DFT results

LDA predicts that CuAu-I ordered InGaAs2 (P-4m2) has a cell volume V (4 atoms) of 100.4 Å³.

rigid-ion Morse (force field) predicts that tetragonal calcium zinc oxide Ca<sub>4</sub>ZnO<sub>5</sub> (I4/mmm, tetragonal) has a unit-cell volume (20 atoms) of 258.0 Å³.

r2SCAN gives rhombohedral MgAg<sub>6</sub>Zn<sub>6</sub> intermetallic (R-3, rhombohedral) a conventional cell volume (hexagonal axes, 39 atoms) of 620.9 Å³.

SG4 gives tetragonal Sr<sub>2</sub>AgAl intermetallic (P4/mmm, tetragonal) a unit-cell volume of 116.7 Å³ and a number of atoms in the cell of 4.